We ran r2SCAN on Zr<sub>3</sub>WN<sub>6</sub> (Cmc2<sub>1</sub>) and found that its theoretical band gap volume deformation potential is 2.46 eV, its pressure coefficient of the energy gap (dE_g/dp) is -13.3 meV per GPa and its theoretical hydrostatic deformation potential of the lowest direct gap (dE_g^dir/dlnV) is 3.09 eV.